corundum-type gallia, Mg-on-Ga substitution by r²SCAN with HSE06 band edges => unpaired electron count at charge +1 0.00, unpaired electron count at charge 0 1, unpaired electron count at charge -1 0.00
orthorhombic FrZnCmSe3 in Cmcm, no. 63 by r²SCAN+rVV10 => effective mass of electrons along the crystallographic a axis 0.31 m₀, effective mass of electrons along the crystallographic c axis 0.47 m₀, effective mass of electrons along the crystallographic b axis 0.78 m₀